DFT results

When Cu₂Ge (space group Pnma) is calculated with r2SCAN meta-GGA, the formation energy is 0.12 eV per atom.
We ran rev-vdW-DF2 on NaLaTi2O6 (space group R3) and found that its volume is 11.6 Å³ per atom.
When an O(P) center in Zn₂Sn₂AsP₃ (space group C2) (2b position, fractional coordinates 0, 0.78, 0.5) is calculated with HSE06 hybrid DFT (remark: further charges may be stable), the transition level above valence band (+1/-1) is 0.76 eV and the transition level below conduction band (+1/-1) is 0.63 eV.
When TaNiB₂ (space group Pnma) is calculated with r2SCAN + SOC (remark: The undoped crystal's own electrons and holes change the coefficient by 10 μV/K or more up to 10²¹ per cm³ at 300 K, up to 10²¹ at 600 K and up to 10²¹ at 900 K, and the second set's often at heavier doping and lower temperature too. Those values hang on the overlap, and on giving electrons and holes the same relaxation time. r2SCAN can close a real gap. HSE06 gives these bands no gap), the undoped Seebeck coefficient (c, 300 K) is 10 μV/K, the undoped Seebeck coefficient (c, 600 K) is 12 μV/K and the undoped Seebeck coefficient (c, 900 K) is 10 μV/K.
We ran r2SCAN meta-GGA on CoHf₃S₆ (space group R-3) and found that its states at Fermi level with spin-orbit coupling is 0.31 per eV per atom and its cohesive energy with spin-orbit coupling is 5.59 eV/atom.
We ran r2SCAN+rVV10 with HSE06 band edges on Cu on Ga's site in CuGaTeSe (space group Cc) (in the growth that favours it most) and found that its formation energy with Fermi level in mid gap is 0.25 eV.
When Nb₃Te₂ (space group P2₁/m) is calculated with r2SCAN meta-GGA, the plasma frequency is 2.61 eV, the rms Fermi velocity is 3.26 ×10⁵ m/s, the resistivity times mean free path is 25.8 ×10⁻¹⁶ Ω m², the lowest plasma frequency is 1.96 eV, the highest plasma frequency is 3.21 eV and the resistivity times mean free path along best axis is 17.5 ×10⁻¹⁶ Ω m².
We ran r2SCAN+rVV10 on C₈H₄BrN₂OTl (space group P2₁/c) and found that its calculated least direct gap is 2.28 eV and its calculated band gap with spin-orbit coupling is 2.22 eV.
When PbCdBr2I2 (space group C2/m) (+1.12% shear strain between [010] and [001]) is calculated with HSE06+D3, the calculated smallest direct gap is 3.742 eV, the energy relative to the unstrained cell is 0.165 meV/atom and the shear stress is 0.122 GPa.
When RhGeSe (space group P21) is calculated with r2SCAN meta-GGA, the electrons per atom (filled shells, Ge 4s) is 1.5, the band centre from the valence band top (filled shells, Ge 4s) is -8.21 eV, the electrons per atom (filled shells, Ge 4p) is 2.4, the band centre from the valence band top (filled shells, Ge 4p) is -3.11 eV, the electrons per atom (filled shells, Rh 4d) is 8.2 and the band centre from the valence band top (filled shells, Rh 4d) is -2.88 eV.
When Rb2RuF8 (space group C2/m) is calculated with r2SCAN meta-GGA, the volume is 20.1 Å³ per atom.
When NiAs-type manganese(II) selenide (at a temperature of 300 K) is calculated with r2SCAN meta-GGA, the lattice thermal conductivity within one 100 nm grain (a) is 2.1 W/(m K), the lattice thermal conductivity within one 100 nm grain (b) is 2.1 W/(m K) and the lattice thermal conductivity within one 100 nm grain (c) is 2.6 W/(m K).
When CsNa2ScCl6 (space group R3) is calculated with PET-OMAD-S (machine-learned potential), the bulk modulus is 16 GPa.
When Zr₃AlP (space group Cmcm) is calculated with SOGGA11, the density of states within about 0.2 eV of the Fermi level is 0.796 states/eV per atom.
We ran r2SCAN meta-GGA on Ti₂CrSi₆ (space group C222) and found that its unscreened plasma energy of free electrons is 3.34 eV, its least unscreened plasma energy over polarisations is 3.16 eV, its lowest plasmon is 20.09 eV, its sunlight absorbed by an opaque piece is 50 %, its daylight through a 10 nm film is 20 % and its width of hyperbolic range is 0.00 eV.
We ran HSE06 hybrid DFT on Na₃YNp₂Se₆ (space group C2/m) and found that its calculated band gap is 1.50 eV.
When an Al(Se) center in MgAl₂Se₄ (space group R-3m) is calculated with DD-RSH-CAM (remark: further charges may be stable), the transition level above valence band (+3/+2) is 0.92 eV, the transition level below conduction band (+3/+2) is 1.77 eV, the transition level above valence band (+2/+1) is 1.25 eV, the transition level below conduction band (+2/+1) is 1.44 eV, the transition level above valence band (+1/-1) is 1.53 eV and the transition level below conduction band (+1/-1) is 1.16 eV.
When Rh₅Al₂Si (space group Pbam) is calculated with r2SCAN meta-GGA, the mean interband ε2 from 800 to 2500 nm is 44.
We ran r2SCAN+rVV10 shifted to the HSE06 gap on UO₂Cl₂·H₂O (space group P2₁/m) and found that its refractive index at long wavelengths is 1.76, its electronic permittivity is 3.11, its refractive index at 589 nm is 1.80, its birefringence at long wavelengths is 0.080, its birefringence at 589 nm is 0.093 and its Abbe number is 30. In experiments on UO2Cl2(H2O) (phase not stated), the refractive index is 1.7 (at 589 nm, greatest principal value).
When HfVMo2N2 (space group Amm2) (on the lattice of TiVMo2N2) is calculated with HSE06 hybrid DFT, the density of states within about 0.2 eV of the Fermi level is 0.414 states/eV per atom.
When beta-V₄As₃ is calculated with r2SCAN meta-GGA, the states at the Fermi level is 0.42 per eV per atom.
When Pb₂MnTeO₆ (space group Fm-3m) (keeping the Ba₂MnTeO₆ lattice) is calculated with PBEsol+DMFT, the largest lasting moment of a d shell in the paramagnet is 4.805 μB and the largest instantaneous moment of a d shell is 4.825 μB.
When a-As₄₄Si₂₀Se₃₆ is calculated with r2SCAN+rVV10 (remark: a learned potential made the glass; this method failed its lab check; its conductivities tend to be low), the Allen-Feldman thermal conductivity (600 K) is 0.147 W/(m K).
When R-3m RbLaS2(0001) on P63/mmc BN(0001) is calculated with r2SCAN+rVV10 with HSE06 band edges, the valence offset (film less substrate) is 3.70 eV and the conduction offset (film less substrate) is 1.61 eV.